DFT results

Compound; Space group; System; Method; Remark; Result
orthorhombic TaVN2; Imm2; -; PBEsol; -; lowest optical phonon at the zone centre (negative if imaginary) 286.5 cm⁻¹
trigonal Tl2SnF6; P-3m1; -; r²SCAN+rVV10; -; energy of formation -2.49 eV/atom
orthorhombic ZrTa3C4; Cmmm; hydrogen interstitial; r2SCAN; -; "binding energy of one added H atom -1.75 eV; volume that one added H atom takes up 3.6 Å³; change of the cell's net moment with one H atom added 0.00 μB"
YHfTaO6; Pc; -; HSE06; -; volume 12.0 Å³/atom
orthorhombic Cs2ThSe3; Cmcm; -; r2SCAN; -; volume 43.7 Å³/atom
tetragonal lanthanum aluminum germanide (LaAlGe); P4/nmm; -; WC; -; energy of formation -0.53 eV/atom
Mg5GeSb2; R-3m; -; r2SCAN; -; "density 3.72 g/cm³; energy above competing phases 13 meV/atom; cohesive energy 2.63 eV/atom"
hexagonal MgBeSi2C3; P6_3/mmc; gap: HSE06, wavelength: 589, thickness: 500; r²SCAN with independent particles and HSE06's gap, where absorption reaches 1 per μm; by direct transitions alone, 1.40 eV above the indirect gap; photon energy at which absorption reaches 1 per μm 3.77 eV
tetragonal Hf2Pd; I4/mmm; -1% biaxial strain parallel to (001); SevenNet-0 (machine-learned potential); -; lowest optical phonon at the zone centre (negative if imaginary) 87.64 cm⁻¹
wurtzite ZnS; P63mc; +2.25% biaxial strain in the (0001) plane; PBEsol; -; strain normal to the (0001) plane -1.377 %
tetragonal CaCu2O2; I4_1/amd; -; a calculation of effective masses (r²SCAN on HSE06's structure, without spin-orbit coupling); -; "mean hole mass in r2SCAN 1.76 mₑ; density-of-states mass of the electrons 0.28 mₑ; electron mass in the lightest direction 0.25 mₑ; electron mass in the heaviest direction 0.40 mₑ; electrons' distance to the next band at their edge 0.32 eV; density-of-states mass of the holes 3.21 mₑ"
cubic Cs2AgScCl6; Fm-3m; -; r²SCAN+rVV10; -; energy of formation -2.17 eV/atom
CaLa2CoO6; R-3; -; r²SCAN+U; the magnetic order is undecided; net moment 0.10 μB/atom
cubic TiFe3; Pm-3m; -; r2SCAN; -; energy of formation 0.00 eV/atom
monoclinic ScNbS4; P2/m; atomically thin sheet, N = 2 layers; optB88-vdW; -; cleavage energy 0.48 J/m2
B2 SrCd; -; +3.38% shear, axes [001] and [110]; PBEsol; -; calculated band gap 0.00 eV